Task: estimate the PET-OMat-S (machine-learned potential) result for Ta4V5 (I4/mmm).
Answer: conventional cell volume (18 atoms) 282.3 Å³

Q: What does r2SCAN+D4 give for KTP-type thallium titanyl phosphate?
A: The unit cell volume is 897.9 Å³, the number of formula units Z is 8 and the volume per atom is 14.03 Å³.

Task: estimate the DFT (r2SCAN) result for hexagonal Rh₆YP₄ (P6̄).
Answer: unit cell volume (11 atoms) 157.4 Å³ and volume per atom 14.31 Å³

Task: estimate the DFT (LDA) result for antifluorite magnesium germanide.
Answer: unit cell volume 255.5 Å³ and number of atoms in the cell 12